Compound & Space group & Case & Method & Remark & Result \\
\hline
L12 Mn3Ir & Pm-3m & - & r2SCAN meta-GGA & metallic, and in good metals electrons carry most of the heat & bulk-to-shear modulus ratio 1.53; longitudinal sound velocity 5.02 km/s; transverse acoustic velocity 2.97 km/s; average acoustic velocity 3.29 km/s; Θ$_D$ 407 K; minimum lattice contribution to the thermal conductivity 1.1 W/m-K \\
beryllium tin antimonide BeSnSb$_2$ & I$\bar{4}$2d & - & r2SCAN+rVV10 shifted to the HSE06 gap & - & static refractive index n(0) 3.62; clamped-ion dielectric permittivity ε(∞) 13.1; 589 nm refractive index 4.91; long-wavelength birefringence 0.180; Δn(589 nm) 0.877; direct-transition absorption onset at α = 1 × 10⁴ cm⁻¹ 1.61 eV \\
AlTi$_2$N MAX phase & - & - & HISS+SOC & - & density of electronic states g(E) within roughly 0.4 eV on either side of the Fermi level 0.316 states/eV per atom \\
Mg$_3$BN$_3$ & P4/mmm & +0.5% [001] uniaxial strain & evGW0@r2SCAN & - & theoretical band-gap energy 1.99 eV \\
AlGeP & P3m1 & oxygen dopant on a phosphorus site ($\mathrm{O_{P}}$), position 1c, fractional coordinates 2/3, 1/3, 0.41, growth conditions minimizing the defect's E$_f$ & r2SCAN with HSE06 band edges & - & ΔE$_f$(q = +1) with the Fermi energy at the VBM 2.70 eV; ΔE$_f$(q = 0) with the Fermi energy at the VBM 2.56 eV; ΔE$_f$(q = -1) with the Fermi energy at the VBM 3.03 eV \\
magnesium lanthanum zinc arsenide Mg$_2$LaZnAs$_3$ & P6$_3$/mmc & - & PET-OMAD-S+D3(BJ) (machine-learned potential) & - & G$_{VRH}$ 24.28 GPa; E$_{VRH}$ 64.24 GPa; C$_{11}$ 95.88 GPa; C$_{12}$ 45.18 GPa; C$_{13}$ 38.18 GPa; C$_{33}$ 108.7 GPa \\
thallium copper technetium fluoride TlCuTcF$_6$ & P312 & - & r2SCAN shifted to the HSE06 gap & - & direct-transition absorption onset at α = 10 × 10⁴ cm⁻¹ 1.88 eV; ideal solar cell efficiency η (thickness L = 0.5 μm, direct absorption) 18.5 % \\
antiperovskite SnCa$_3$O & - & conduction electrons & HSE06 + spin-orbit coupling & - & thermoelectric power at 900 K and a carrier density of 1e+18 cm⁻³ -26 μV K⁻¹; thermoelectric power at 900 K and a carrier density of 1e+19 cm⁻³ -191 μV K⁻¹; thermoelectric power at 900 K and a carrier density of 1e+20 cm⁻³ -136 μV K⁻¹ \\
BaPbSn intermetallic & P3m1 & - & r2SCAN meta-GGA & - & electron band mass 0.08 mₑ \\
Mg3Pd2In2 & R-3m & - & r2SCAN meta-GGA & - & orbital-resolved DOS at E$_F$ for Pd 4d (eV⁻¹ per Pd atom) 0.12; orbital-resolved DOS at E$_F$ for In 5s (eV⁻¹ per In atom) 0.071; orbital-resolved DOS at E$_F$ for In 5p (eV⁻¹ per In atom) 0.50 \\
indium aluminum phosphide InAlP$_2$ & P$\bar{4}$m2 & phosphorus-on-indium antisite defect ($\mathrm{P_{In}}$) & DD-RSH-CAM & - & ε(+2/+1) − E$_v$ 1.14 eV; E$_c$ − ε(+2/+1) 1.25 eV; ε(+1/0) − E$_v$ 1.42 eV; E$_c$ − ε(+1/0) 0.96 eV; ε(0/-1) − E$_v$ 1.89 eV; E$_c$ − ε(0/-1) 0.49 eV \\
monoclinic HfO$_2$ & P2$_1$/c & calcium–fluorine complex ($\mathrm{Ca_{Hf}}$–$\mathrm{F_{i}}$) & r2SCAN meta-GGA & Ca_Hf–F_i(-1) can rearrange into a lower defect; the host may rearrange around Ca_Hf–F_i(-1); Ca_Hf–F_i can rearrange into a lower defect & ε(-1/-3) − E$_v$ 1.27 eV \\